Calculated properties

Q: What does dielectric-dependent PBE0 give for the 4H-SiC–La₀.₇B₀.₃O₁.₀₉N₀.₂₇ interface (remark: a learned potential made the glass)?
A: The calculated dielectric film band gap (Eg) is 4.403 eV.

Task: estimate the dielectric-dependent PBE0 result for the 4H-SiC–Ba₂P₂O₇ interface (remark: a learned potential made the glass).
Answer: calculated dielectric film band gap (Eg) 7.817 eV

Q: What does dielectric-dependent PBE0 give for the ML MoTe₂–Hf₀.₆Mg₀.₄O₁.₆ interface (remark: a learned potential made the glass; this method failed its lab check)?
A: The calculated dielectric film band gap (Eg) is 6.238 eV.

Task: estimate the dielectric-dependent PBE0 result for the 4H-SiC–La₀.₆Al₀.₄O₁.₂₉N₀.₁₄ interface (remark: a learned potential made the glass).
Answer: calculated dielectric film band gap (Eg) 4.91 eV

Q: What does dielectric-dependent PBE0 give for the 4H-SiC–B₀.₅Sc₀.₅O₁.₂₉N₀.₁₄ interface (remark: a learned potential made the glass)?
A: The calculated dielectric film band gap (Eg) is 6.598 eV.

Q: What does dielectric-dependent PBE0 give for the 4H-SiC–Dy₀.₈Hf₀.₂O₁.₆ interface (remark: a learned potential made the glass; 4f levels left out)?
A: The calculated dielectric film band gap (Eg) is 5.512 eV.

Task: estimate the dielectric-dependent PBE0 result for the GaN–Al₀.₉Si₀.₁N₁.₀₃ interface (remark: a learned potential made the glass).
Answer: calculated dielectric film band gap (Eg) 3.736 eV

Q: What does dielectric-dependent PBE0 give for the GaP–Nb₀.₈Si₀.₂O₂.₄ interface (remark: a learned potential made the glass; this method failed its lab check)?
A: The calculated dielectric film band gap (Eg) is 5.695 eV.

Task: estimate the dielectric-dependent PBE0 result for amorphous Be0.9Y0.1O1.05 on 4H-SiC (remark: a learned potential made the glass).
Answer: calculated dielectric film band gap (Eg) 7.51 eV

Task: estimate the dielectric-dependent PBE0 result for the 4H-SiC–Ta₀.₇Ca₀.₃O₂.₀₅ interface (remark: a learned potential made the glass).
Answer: calculated dielectric film band gap (Eg) 6.021 eV